Simulation summary

ZrSe4 (P21)
functional: r2SCAN+rVV10
unit cell volume (Z = 12): 1461 Å³
volume per atom: 24.35 Å³

cubic boron nitride
functional: GGA-PBEsol
cell volume: 46.94 Å³
number of atoms in the cell: 8

LaHf2TaO8 (I-4)
functional: MACE-MPA-0 (machine-learned potential)
unit-cell volume: 301.6 Å³
number of formula units Z: 2

LiMg3PtAg3 (R-3m)
functional: r2SCAN+rVV10
cell volume V (hexagonal axes, Z = 3): 395.5 Å³